rock-salt caesium iodide was studied in PBE+D3(BJ), where its unit cell volume equals 456.4 Å³ and its number of formula units Z equals 4.
Within r2SCAN+U, FeNiSr2O6 (Fm-3m) is found to have a unit cell volume of 448.4 Å³, a number of atoms in the cell of 40 and a volume per atom of 11.21 Å³.
Within HSE06, Be6CdS7 (R3m) is found to have a unit cell volume (hexagonal axes, 42 atoms) of 656.4 Å³.
Within HSE06, scheelite-type barium molybdate(VI) (I4_1/a) is found to have a unit cell volume (24 atoms) of 404.6 Å³.
Within PET-OMat-S (machine-learned potential), In4Y (P2_1/m) is found to have a unit cell volume of 256.9 Å³ and a number of formula units Z of 2.
Within HSEsol, W2CoRuCu3Ni (C2/m) (remark: doubtful) is found to have a unit cell volume (16 atoms) of 200.8 Å³.
Within GGA-PBE, Ga3In4P7 (R3m) is found to have a unit cell volume (hexagonal axes, 42 atoms) of 1009 Å³.
Within GGA-PBEsol, InAuO2 (P6_3/mmc) is found to have a unit cell volume of 117.3 Å³, a number of formula units Z of 2 and a volume per atom of 14.66 Å³.
Within GGA-PBEsol, Al2TaTi5C4 (P3m1) is found to have a unit cell volume of 150.4 Å³, a number of formula units Z of 1 and a volume per atom of 12.53 Å³.
Within r2SCAN+rVV10, YbTl2LiCl6 (P2_1/c) is found to have a unit cell volume of 512.8 Å³, a number of atoms in the cell of 20 and a volume per atom of 25.64 Å³.
Within r²SCAN, Cs2V4O9 (I-42d) is found to have a unit cell volume of 999.0 Å³ and a number of atoms in the cell of 60.
Within PET-OMAD-S (machine-learned potential), BeHgMgS3 (Imm2) is found to have a unit cell volume of 242.4 Å³ and a number of formula units Z of 2.
Within r²SCAN, GaInN2 (P3m1) is found to have a unit cell volume of 161.4 Å³ and a number of formula units Z of 3.
Mo7Nb8BiO32 (Fmmm) was studied in r2SCAN+U, where its unit cell volume (192 atoms) equals 2342 Å³.
AlInSeS (Ima2) was studied in r²SCAN, where its unit cell volume equals 389.9 Å³, its number of formula units Z equals 4 and its volume per atom equals 24.37 Å³.
Within HSE06, BiY2Te (R-3m) is found to have a unit cell volume (hexagonal axes) of 361.5 Å³, a number of formula units Z of 3 and a volume per atom of 30.13 Å³.